According to r²SCAN0, cubic SrF2 (Fm-3m) has a magnetic moment of 0.0 μB per atom. According to DFT (r2SCAN), RbRhTeO6 (P312) has a magnetic moment of 0.0 μB per atom. According to DFT (r2SCAN), SrNi4In2 (I4/mcm) has a magnetic moment of 0.0 μB per atom. At the hybrid DFT (HSE06) level, MnCoPt2Ni2 (P2/m) shows a magnetic moment of 1.5 μB per atom. According to r²SCANh, bismuth indate (Pna21) has a magnetic moment of 0.0 μB per atom. At the r²SCANh level, Mg3Sb2 (P-3m1) shows a magnetic moment of 0.0 μB per atom. At the r²SCAN+U+rVV10 level, KTlMn2Cl6 (C2/c) shows a magnetic moment of 0.0 μB per atom. At the SCAN+rVV10 level, Ni2Cu3 (Immm) (biaxially strained by +1% in the (100) plane) shows a magnetic moment of 0.2 μB per atom. According to DFT (r2SCAN), SrYMgIn (P4mm) has a magnetic moment of 0.0 μB per atom. According to DFT (PBEsol), MnNbPt2 (P4/mmm) has a magnetic moment of 0.5 μB per atom. According to r²SCAN+rVV10, AlTiS3 (Cm) (remark: the magnetic order is undecided) has a magnetic moment of 0.1 μB per atom. According to DFT (r2SCAN), EuRu(PO4)2 (C2/m) has a magnetic moment of 0.0 μB per atom. At the DFT (r2SCAN) level, La2IrO6 (P42/mnm) shows a magnetic moment of 0.0 μB per atom. At the r²SCAN+D4 level, Nb2Mo3Te10 (C2/m) shows a magnetic moment of 0.0 μB per atom. According to DFT (r2SCAN), SrAlSi5O2N7 (P1) has a magnetic moment of 0.0 μB per atom. According to DFT (r2SCAN), TiV2N (P4/nmm) has a magnetic moment of 0.0 μB per atom. According to DFT (r2SCAN), ordered Cd0.25Zn0.75S (P-43m) has a magnetic moment of 0.0 μB per atom. According to r²SCAN+rVV10, Mg5Hf3 (P-6m2) has a magnetic moment of 0.0 μB per atom. According to DFT (r2SCAN), Tl2Ti2O7 (P21) has a magnetic moment of 0.0 μB per atom. At the DFT (r2SCAN) level, Mn2FeN2 (I4/mmm) shows a magnetic moment of 0.0 μB per atom. At the r²SCAN+U level, Sr2FeTeO6 (P-1) shows a magnetic moment of 0.0 μB per atom. At the DFT (r2SCAN) level, La2FeNiGe4 (Amm2) shows a magnetic moment of 0.0 μB per atom. According to DFT (r2SCAN), LiNbO2 (P63/mmc) has a magnetic moment of 0.0 μB per atom. According to r²SCAN+U+rVV10, AuCrI4 (C2/c) has a magnetic moment of 0.5 μB per atom. At the DFT (r2SCAN) level, SrCa2Y6O12 (P-6) shows a magnetic moment of 0.0 μB per atom. According to DFT (r2SCAN), Na2ScOsO6 (C2/m) has a magnetic moment of 0.0 μB per atom. According to DFT (r2SCAN), CrRh2Cu (P4/mmm) has a magnetic moment of 0.0 μB per atom. According to DFT (r2SCAN), YFe2Al10 (Cmcm) has a magnetic moment of 0.0 μB per atom. According to MS2, ZrFeBC (P4/nmm) (remark: not the ground state) has a magnetic moment of 0.3 μB per atom. At the DFT (r2SCAN) level, Heusler Co2TiGa shows a magnetic moment of 0.0 μB per atom. As measured, Co2TiGa (Fm-3m) has a saturation moment per atom of 0.188 μB (L2_1). At the DFT (r2SCAN) level, Sc6MnAs2 (P-62m) shows a magnetic moment of 0.2 μB per atom. According to DFT (r2SCAN), LuScIn (P63/mmc) has a magnetic moment of 0.3 μB per atom.